Computed values

When orthorhombic neodymium uranium sulfide (Nd₂US₅) [Pnma, no. 62] is calculated with r2SCAN+U and PBEsol+U, the static dielectric constant κ is 20.
We ran DFT (PBEsol) on BeInAlS$_{4}$ [I$\bar{4}$] and found that its static dielectric constant κ is 9.
When KMgP [P4/nmm] is calculated with r2SCAN meta-GGA, the static dielectric constant κ is 10.
We ran DFT (PBEsol) on tetragonal RbK₄AgO₂Te [P4/mmm, No. 123] and found that its static dielectric constant κ is 7.
When NaVO(PO$_{4}$) [Pnma] is calculated with r2SCAN+U and HSE06, the static dielectric constant κ is 9.
We ran r2SCAN meta-GGA on bixbyite In2O3 [Ia-3] and found that its static dielectric constant κ is 10.
We ran r2SCAN+U and HSE06 on SrCo(PO$_{4}$)$_{2}$ [C2/m] and found that its static dielectric constant κ is 13.
When Bi$_{2}$S$_{3}$ [R$\bar{3}$c] is calculated with r2SCAN and r2SCAN+rVV10, the static dielectric constant κ is 79. When Bi2S3 (Pnma) is measured, the static permittivity is 100 (single crystal).
We ran r2SCAN meta-GGA on Cu$_{2}$MgIn$_{2}$S$_{5}$ [Cm] and found that its static dielectric constant κ is 10.
We ran r2SCAN+U and HSE06 on SrCaNiF$_{6}$ [P$\bar{3}$1c] and found that its static dielectric constant κ is 8.
We ran DFT (PBEsol) on BeCd$_{3}$Se$_{4}$ [I$\bar{4}$2m] (remark: doubtful) and found that its static dielectric constant κ is 11.
When BaCo$_{2}$(P$_{2}$O$_{7}$)$_{2}$ [P$\bar{1}$] is calculated with r2SCAN+U and HSE06, the static dielectric constant κ is 9.
We ran r2SCAN meta-GGA on monoclinic Cs₃KRb₂Au₃I₃ [Cm, No. 8] and found that its static dielectric constant κ is 6.
When Mg$_{2}$Zn$_{3}$S$_{4}$Se [I$\bar{4}$m2] is calculated with r2SCAN meta-GGA, the static dielectric constant κ is 8.
When Ca$_{4}$NF$_{5}$ [Immm] is calculated with r2SCAN meta-GGA, the static dielectric constant κ is 10.
When U2O(PO4)2 [Cmce] is calculated with r2SCAN+U and HSE06, the static dielectric constant κ is 9.